DFT results

r²SCAN+rVV10 gives a vertical WSTe/PbI2 heterostructure of monolayers an interlayer adhesion energy of 12.15 meV Å⁻² and an interlayer distance of 3.853 Å.